Task: estimate the r²SCAN result for rhombohedral In2Ag4Ca in R-3m.
Answer: reflectivity (450 nm) 53 %, reflectivity (550 nm) 78 %, reflectivity (633 nm) 82 % and reflectivity (650 nm) 82 %

Q: What does r²SCAN give for orthorhombic Zn3Ag4Sr2 in Fmmm?
A: The nearest-neighbour spacing d(Zn–Zn) is 2.74 Å, the Ag–Zn nearest-neighbor distance is 2.76 Å and the Sr–Ag nearest-neighbor distance is 3.18 Å.

Task: estimate the r²SCAN+rVV10 result for monoclinic Zn2BaK2S4 in C2/m.
Answer: electron DOS mass m_de 0.34 mₑ, effective DOS N_c (T = 300 K) 5e+18 cm⁻³, energy separation to the next conduction band 0.59 eV, m_h* 1.2 mₑ, density-of-states mass m_d* for holes 2.6 mₑ and N_v at 300 K 1.1e+20 cm⁻³

Task: estimate the r²SCAN result for orthorhombic IrCr5V6 in Immm.
Answer: V–Cr nearest-neighbor distance 2.52 Å and V–Ir nearest-neighbor distance 2.59 Å

Q: What does PBEsol+SOC give for D023 Al3Hf in I4/mmm?
A: The phonon energy ħω below which 50% of the resistivity ρ(77 K) arises is 15 meV.

Q: What does PET-OMAD-S (machine-learned potential) give for trigonal V2TaSiC4 in P3m1?
A: The lowest optical-branch frequency at the BZ center (negative for an imaginary mode) is 77.24 cm⁻¹.

Task: estimate the r²SCAN result for monoclinic Au2Pd4La3 in C2/m.
Answer: 46 component of the elastic stiffness tensor in Voigt notation 8.1 GPa

Q: What does PBEsol+SOC give for tetragonal Ni2CoTiGe2 in P4mm?
A: The near-Fermi-level density of states (DOS, window half-width ≈ 0.2 eV) is 1.122 states/eV per atom, the largest atomic spin magnetic moment is 1.087 μ_B and the largest absolute orbital contribution to an atom's magnetic moment is 0.111 μ_B.

Q: What does r²SCAN's bands fitted to HSE06's (with spin-orbit coupling) give for LiLuSn in F-43m (temperature: 300, bands: hse06, carriers: holes, doping: 19)?
A: The E_CBM − E_VBM of the bands used (HSE06+SOC) is 1.07 eV.

Q: What does r²SCAN give for tetragonal V2CaAs2 in I4/mmm?
A: The reflectivity (450 nm) is 42 %, the reflectivity (550 nm) is 39 %, the reflectivity (633 nm) is 40 % and the reflectivity (650 nm) is 41 %.

Task: estimate the HSE06+SOC result for holes in tetragonal Ti2Y2O5Se2 in I4/mmm.
Answer: (PF/τ)_max (300 K) 4.2 ×10¹⁰ W/(m K² s), (PF/τ)_max (600 K) 13 ×10¹⁰ W/(m K² s) and (PF/τ)_max (900 K) 25 ×10¹⁰ W/(m K² s)

Task: estimate the r²SCAN+U result for cubic perovskite VSrO3.
Answer: magnetic moment per atom 0.20 Bohr magnetons per atom

Q: What does r²SCAN+rVV10 and r²SCAN give for Ba4TeS3 in Cmmm?
A: The hole polaron coupling constant (Froehlich alpha) is 2.68, the h⁺ polaron binding energy is 74 meV, the m_pol (holes) is 1.2 mₑ and the average LO phonon energy is 27 meV.

Task: estimate the GGA-PBEsol result for CoCu3 in Cmmm (on the lattice of CoPt3).
Answer: near-Fermi-level density of states (DOS, window half-width ≈ 0.2 eV) 1.102 states/eV per atom, Fermi-surface average of v_F 2.360 10⁵ m/s, spin polarisation of the electronic states near the Fermi level -71.25 %, largest atomic spin magnetic moment 1.692 μ_B and atomic orbital magnetic moment (most magnetic element) 0.158 μ_B

Task: estimate the r²SCAN result for monoclinic Fe2Bi5O12 (11-1) in C2/m.
Answer: surface energy σ 0.29 J/m2

Task: estimate the r²SCAN result for hexagonal InPdGd in P-62m.
Answer: electric field gradient (EFG) V_zz at gadolinium nuclei 3.12 ×10²¹ V/m², electric field gradient asymmetry η at the gadolinium nucleus 0.65, magnitude of e²qQ/h at the Gd site 95.9 MHz, highest nuclear quadrupole resonance frequency of gadolinium 51.2 MHz, electric field gradient (EFG) V_zz at indium nuclei -3.68 ×10²¹ V/m² and electric field gradient asymmetry η at the indium nucleus 0.27